{"formula": "B2 RuTa", "xc": "PBE", "volume of the conventional unit cell (2 atoms) [Å³]": 31.94}
{"formula": "tetragonal F5Fr3Pd", "sg": "#127", "xc": "r2SCAN", "cell volume V (Z = 2) [Å³]": 439.9}
{"formula": "CsCdGaP2", "sg": "C2/m", "xc": "PET-MAD-S 1.6 (machine-learned potential)", "volume of the unit cell [Å³]": 565.7, "number of atoms in the cell": 20, "volume per atom [Å³]": 28.28}
{"formula": "tetragonal As5HSr8", "sg": "#82", "xc": "r²SCAN+rVV10", "volume of the conventional unit cell [Å³]": 825.4, "number of atoms in the cell": 28}
{"formula": "La2GeSi", "sg": "Amm2", "xc": "r2SCAN", "volume of the unit cell [Å³]": 421.9, "number of atoms in the cell": 16, "volume per atom [Å³]": 26.37}
{"formula": "tetragonal Al2GaZr", "sg": "#139", "xc": "r2SCAN", "unit cell volume (8 atoms) [Å³]": 139.6}
{"formula": "trigonal GeO4Si", "sg": "#150", "xc": "LDA", "volume of the conventional unit cell [Å³]": 188.8, "number of formula units Z": 2}
{"formula": "orthorhombic Na6Po2Te", "sg": "#71", "xc": "r2SCAN", "unit cell volume [Å³]": 607.5, "number of formula units Z": 2}
{"formula": "tetragonal BiCa2O6Ta", "sg": "#87", "xc": "CHGNet 0.3.0 (machine-learned potential)", "unit cell volume (20 atoms) [Å³]": 288.9}
{"formula": "tetragonal Nb2V", "sg": "#139", "xc": "r²SCAN+SOC", "volume of the unit cell (Z = 2) [Å³]": 98.77, "volume per atom [Å³]": 16.46}
{"formula": "monoclinic Pd3S3Se2W", "sg": "#8", "xc": "r2SCAN", "unit cell volume [Å³]": 345.4, "number of formula units Z": 2}
{"formula": "rhombohedral AuInS2", "sg": "#166", "xc": "PET-OMAD-S (machine-learned potential)", "unit-cell volume (hexagonal axes, 12 atoms) [Å³]": 280.8}